When MnNbVO6 (Cm) is calculated with r2SCAN+U, the lattice vibrational entropy at 50 K is 10.8 J/(mol K), the lattice vibrational entropy at 100 K is 42.3 J/(mol K), the lattice vibrational entropy at 200 K is 114.3 J/(mol K), the lattice vibrational entropy at 298 K is 175.5 J/(mol K), the lattice vibrational entropy at 600 K is 307.8 J/(mol K) and the lattice vibrational entropy at 1000 K is 415.8 J/(mol K).

When C7H7CaNO6 (C2/c) is calculated with r2SCAN+rVV10, the lattice vibrational entropy at 50 K is 29 J/(mol K), the lattice vibrational entropy at 100 K is 84 J/(mol K), the lattice vibrational entropy at 200 K is 185 J/(mol K), the lattice vibrational entropy at 298 K is 271 J/(mol K), the lattice vibrational entropy at 600 K is 488 J/(mol K) and the lattice vibrational entropy at 1000 K is 700 J/(mol K).

When Ni4Ir (I4/m) is calculated with DFT (r2SCAN), the lattice vibrational entropy at 50 K is 8.5 J/(mol K), the lattice vibrational entropy at 100 K is 40.0 J/(mol K), the lattice vibrational entropy at 200 K is 102.5 J/(mol K), the lattice vibrational entropy at 298 K is 147.0 J/(mol K), the lattice vibrational entropy at 600 K is 231.0 J/(mol K) and the lattice vibrational entropy at 1000 K is 294.0 J/(mol K).

We ran DFT (r2SCAN) on Ag3Mg4F12 (Im-3) and found that its lattice vibrational entropy at 50 K is 42 J/(mol K), its lattice vibrational entropy at 100 K is 141 J/(mol K), its lattice vibrational entropy at 200 K is 334 J/(mol K), its lattice vibrational entropy at 298 K is 486 J/(mol K), its lattice vibrational entropy at 600 K is 792 J/(mol K) and its lattice vibrational entropy at 1000 K is 1028 J/(mol K).

We ran r2SCAN+rVV10 on CoTaTe2 (P3m1) and found that its lattice vibrational entropy at 50 K is 15.6 J/(mol K), its lattice vibrational entropy at 100 K is 49.6 J/(mol K), its lattice vibrational entropy at 200 K is 103.6 J/(mol K), its lattice vibrational entropy at 298 K is 140.4 J/(mol K), its lattice vibrational entropy at 600 K is 208.0 J/(mol K) and its lattice vibrational entropy at 1000 K is 258.4 J/(mol K).

We ran DFT (r2SCAN) on PbBiVO5 (P-1) and found that its lattice vibrational entropy at 50 K is 34.4 J/(mol K), its lattice vibrational entropy at 100 K is 83.2 J/(mol K), its lattice vibrational entropy at 200 K is 162.4 J/(mol K), its lattice vibrational entropy at 298 K is 220.8 J/(mol K), its lattice vibrational entropy at 600 K is 343.2 J/(mol K) and its lattice vibrational entropy at 1000 K is 440.0 J/(mol K).

We ran DFT (r2SCAN) on Co3Ru (P-6m2) and found that its lattice vibrational entropy at 50 K is 6.0 J/(mol K), its lattice vibrational entropy at 100 K is 31.6 J/(mol K), its lattice vibrational entropy at 200 K is 82.0 J/(mol K), its lattice vibrational entropy at 298 K is 117.6 J/(mol K), its lattice vibrational entropy at 600 K is 184.8 J/(mol K) and its lattice vibrational entropy at 1000 K is 235.2 J/(mol K).

We ran DFT (r2SCAN) on YZnSn (P63/mmc) and found that its lattice vibrational entropy at 50 K is 13.5 J/(mol K), its lattice vibrational entropy at 100 K is 42.9 J/(mol K), its lattice vibrational entropy at 200 K is 86.7 J/(mol K), its lattice vibrational entropy at 298 K is 114.9 J/(mol K), its lattice vibrational entropy at 600 K is 166.2 J/(mol K) and its lattice vibrational entropy at 1000 K is 204.3 J/(mol K).

When Ba3Cu2O5 (Immm) is calculated with DFT (r2SCAN), the lattice vibrational entropy at 50 K is 24 J/(mol K), the lattice vibrational entropy at 100 K is 83 J/(mol K), the lattice vibrational entropy at 200 K is 194 J/(mol K), the lattice vibrational entropy at 298 K is 278 J/(mol K), the lattice vibrational entropy at 600 K is 441 J/(mol K) and the lattice vibrational entropy at 1000 K is 566 J/(mol K).

We ran DFT (r2SCAN) on Cu2ZnGeSe2S2 (Pmn21) and found that its lattice vibrational entropy at 50 K is 31.2 J/(mol K), its lattice vibrational entropy at 100 K is 92.8 J/(mol K), its lattice vibrational entropy at 200 K is 194.4 J/(mol K), its lattice vibrational entropy at 298 K is 265.6 J/(mol K), its lattice vibrational entropy at 600 K is 399.2 J/(mol K) and its lattice vibrational entropy at 1000 K is 500.0 J/(mol K).

We ran DFT (r2SCAN) on LaYCu2O2S2 (P4mm) and found that its lattice vibrational entropy at 50 K is 30.4 J/(mol K), its lattice vibrational entropy at 100 K is 85.6 J/(mol K), its lattice vibrational entropy at 200 K is 178.4 J/(mol K), its lattice vibrational entropy at 298 K is 245.6 J/(mol K), its lattice vibrational entropy at 600 K is 376.0 J/(mol K) and its lattice vibrational entropy at 1000 K is 476.0 J/(mol K).

We ran DFT (r2SCAN) on Sr3MnN3 (Cmcm) and found that its lattice vibrational entropy at 50 K is 15.4 J/(mol K), its lattice vibrational entropy at 100 K is 56.0 J/(mol K), its lattice vibrational entropy at 200 K is 128.8 J/(mol K), its lattice vibrational entropy at 298 K is 184.1 J/(mol K), its lattice vibrational entropy at 600 K is 294.7 J/(mol K) and its lattice vibrational entropy at 1000 K is 380.8 J/(mol K).

When RbLiO (Pnma) is calculated with DFT (r2SCAN), the lattice vibrational entropy at 50 K is 12.9 J/(mol K), the lattice vibrational entropy at 100 K is 32.1 J/(mol K), the lattice vibrational entropy at 200 K is 62.1 J/(mol K), the lattice vibrational entropy at 298 K is 84.9 J/(mol K), the lattice vibrational entropy at 600 K is 131.7 J/(mol K) and the lattice vibrational entropy at 1000 K is 168.9 J/(mol K).

When ordered In0.5Ga0.5S (I4/mcm) is calculated with DFT (r2SCAN), the lattice vibrational entropy at 50 K is 11.0 J/(mol K), the lattice vibrational entropy at 100 K is 27.0 J/(mol K), the lattice vibrational entropy at 200 K is 52.0 J/(mol K), the lattice vibrational entropy at 298 K is 69.6 J/(mol K), the lattice vibrational entropy at 600 K is 102.8 J/(mol K) and the lattice vibrational entropy at 1000 K is 128.0 J/(mol K).

When CaCoSi2O6 pyroxene is calculated with r2SCAN+U, the lattice vibrational entropy at 50 K is 6 J/(mol K), the lattice vibrational entropy at 100 K is 31 J/(mol K), the lattice vibrational entropy at 200 K is 96 J/(mol K), the lattice vibrational entropy at 298 K is 156 J/(mol K), the lattice vibrational entropy at 600 K is 293 J/(mol K) and the lattice vibrational entropy at 1000 K is 411 J/(mol K).

When Ba3LaRhO6 (R-3c) is calculated with DFT (r2SCAN), the lattice vibrational entropy at 50 K is 28 J/(mol K), the lattice vibrational entropy at 100 K is 90 J/(mol K), the lattice vibrational entropy at 200 K is 206 J/(mol K), the lattice vibrational entropy at 298 K is 295 J/(mol K), the lattice vibrational entropy at 600 K is 472 J/(mol K) and the lattice vibrational entropy at 1000 K is 609 J/(mol K).

When MgMnGe2O6 (C2/c) is calculated with r2SCAN+U, the lattice vibrational entropy at 50 K is 7 J/(mol K), the lattice vibrational entropy at 100 K is 37 J/(mol K), the lattice vibrational entropy at 200 K is 110 J/(mol K), the lattice vibrational entropy at 298 K is 175 J/(mol K), the lattice vibrational entropy at 600 K is 321 J/(mol K) and the lattice vibrational entropy at 1000 K is 441 J/(mol K).

When Li4OsH6 (R-3c) is calculated with DFT (r2SCAN), the lattice vibrational entropy at 50 K is 11 J/(mol K), the lattice vibrational entropy at 100 K is 35 J/(mol K), the lattice vibrational entropy at 200 K is 91 J/(mol K), the lattice vibrational entropy at 298 K is 142 J/(mol K), the lattice vibrational entropy at 600 K is 270 J/(mol K) and the lattice vibrational entropy at 1000 K is 386 J/(mol K).

When Pr3UO6Cl3 (P63/m) is calculated with DFT (r2SCAN), the lattice vibrational entropy at 50 K is 32 J/(mol K), the lattice vibrational entropy at 100 K is 108 J/(mol K), the lattice vibrational entropy at 200 K is 243 J/(mol K), the lattice vibrational entropy at 298 K is 346 J/(mol K), the lattice vibrational entropy at 600 K is 554 J/(mol K) and the lattice vibrational entropy at 1000 K is 715 J/(mol K).

We ran DFT (r2SCAN) on Gd5As2O10I (C2/m) and found that its lattice vibrational entropy at 50 K is 43 J/(mol K), its lattice vibrational entropy at 100 K is 139 J/(mol K), its lattice vibrational entropy at 200 K is 315 J/(mol K), its lattice vibrational entropy at 298 K is 452 J/(mol K), its lattice vibrational entropy at 600 K is 734 J/(mol K) and its lattice vibrational entropy at 1000 K is 956 J/(mol K).

We ran DFT (r2SCAN) on Fe5Ni4 (I4/mmm) and found that its lattice vibrational entropy at 50 K is 12.6 J/(mol K), its lattice vibrational entropy at 100 K is 63.9 J/(mol K), its lattice vibrational entropy at 200 K is 171.9 J/(mol K), its lattice vibrational entropy at 298 K is 250.2 J/(mol K), its lattice vibrational entropy at 600 K is 400.5 J/(mol K) and its lattice vibrational entropy at 1000 K is 513.9 J/(mol K).

When YRhSi (Pnma) is calculated with DFT (r2SCAN), the lattice vibrational entropy at 50 K is 7.2 J/(mol K), the lattice vibrational entropy at 100 K is 28.2 J/(mol K), the lattice vibrational entropy at 200 K is 66.0 J/(mol K), the lattice vibrational entropy at 298 K is 92.4 J/(mol K), the lattice vibrational entropy at 600 K is 142.5 J/(mol K) and the lattice vibrational entropy at 1000 K is 180.3 J/(mol K).

When Rb2Sn(IO3)6 (R-3) is calculated with DFT (r2SCAN), the lattice vibrational entropy at 50 K is 86 J/(mol K), the lattice vibrational entropy at 100 K is 238 J/(mol K), the lattice vibrational entropy at 200 K is 494 J/(mol K), the lattice vibrational entropy at 298 K is 688 J/(mol K), the lattice vibrational entropy at 600 K is 1094 J/(mol K) and the lattice vibrational entropy at 1000 K is 1423 J/(mol K).

We ran r2SCAN+U on BaV10O15 (Cmce) and found that its lattice vibrational entropy at 50 K is 18 J/(mol K), its lattice vibrational entropy at 100 K is 81 J/(mol K), its lattice vibrational entropy at 200 K is 257 J/(mol K), its lattice vibrational entropy at 298 K is 432 J/(mol K), its lattice vibrational entropy at 600 K is 819 J/(mol K) and its lattice vibrational entropy at 1000 K is 1134 J/(mol K).

When beta-TaON is calculated with DFT (r2SCAN), the lattice vibrational entropy at 50 K is 2.4 J/(mol K), the lattice vibrational entropy at 100 K is 10.8 J/(mol K), the lattice vibrational entropy at 200 K is 30.9 J/(mol K), the lattice vibrational entropy at 298 K is 49.5 J/(mol K), the lattice vibrational entropy at 600 K is 92.1 J/(mol K) and the lattice vibrational entropy at 1000 K is 127.8 J/(mol K).

We ran r2SCAN+rVV10 on K2SnAs2S6 (P-3) and found that its lattice vibrational entropy at 50 K is 50 J/(mol K), its lattice vibrational entropy at 100 K is 136 J/(mol K), its lattice vibrational entropy at 200 K is 274 J/(mol K), its lattice vibrational entropy at 298 K is 371 J/(mol K), its lattice vibrational entropy at 600 K is 554 J/(mol K) and its lattice vibrational entropy at 1000 K is 692 J/(mol K).

We ran r2SCAN+rVV10 on In2GeTe (I-42d) and found that its lattice vibrational entropy at 50 K is 34.0 J/(mol K), its lattice vibrational entropy at 100 K is 76.4 J/(mol K), its lattice vibrational entropy at 200 K is 135.2 J/(mol K), its lattice vibrational entropy at 298 K is 172.8 J/(mol K), its lattice vibrational entropy at 600 K is 241.2 J/(mol K) and its lattice vibrational entropy at 1000 K is 292.0 J/(mol K).

We ran r2SCAN+rVV10 on CdIn4Br6 (P4/mnc) and found that its lattice vibrational entropy at 50 K is 155 J/(mol K), its lattice vibrational entropy at 100 K is 309 J/(mol K), its lattice vibrational entropy at 200 K is 488 J/(mol K), its lattice vibrational entropy at 298 K is 596 J/(mol K), its lattice vibrational entropy at 600 K is 786 J/(mol K) and its lattice vibrational entropy at 1000 K is 926 J/(mol K).

When AlCr3VS8 (R3m) is calculated with DFT (r2SCAN), the lattice vibrational entropy at 50 K is 16 J/(mol K), the lattice vibrational entropy at 100 K is 69 J/(mol K), the lattice vibrational entropy at 200 K is 199 J/(mol K), the lattice vibrational entropy at 298 K is 304 J/(mol K), the lattice vibrational entropy at 600 K is 514 J/(mol K) and the lattice vibrational entropy at 1000 K is 675 J/(mol K).

When Y2TeS2 (Immm) is calculated with r2SCAN+rVV10, the lattice vibrational entropy at 50 K is 26.0 J/(mol K), the lattice vibrational entropy at 100 K is 66.0 J/(mol K), the lattice vibrational entropy at 200 K is 131.5 J/(mol K), the lattice vibrational entropy at 298 K is 176.5 J/(mol K), the lattice vibrational entropy at 600 K is 260.5 J/(mol K) and the lattice vibrational entropy at 1000 K is 323.5 J/(mol K).

We ran r2SCAN+rVV10 on TaNiTe5 (Cmcm) and found that its lattice vibrational entropy at 50 K is 39.2 J/(mol K), its lattice vibrational entropy at 100 K is 110.6 J/(mol K), its lattice vibrational entropy at 200 K is 213.5 J/(mol K), its lattice vibrational entropy at 298 K is 280.0 J/(mol K), its lattice vibrational entropy at 600 K is 399.7 J/(mol K) and its lattice vibrational entropy at 1000 K is 487.9 J/(mol K).

We ran DFT (r2SCAN) on CuAu-ordered CuAlS2 and found that its lattice vibrational entropy at 50 K is 10.0 J/(mol K), its lattice vibrational entropy at 100 K is 32.0 J/(mol K), its lattice vibrational entropy at 200 K is 73.6 J/(mol K), its lattice vibrational entropy at 298 K is 105.6 J/(mol K), its lattice vibrational entropy at 600 K is 170.0 J/(mol K) and its lattice vibrational entropy at 1000 K is 220.0 J/(mol K).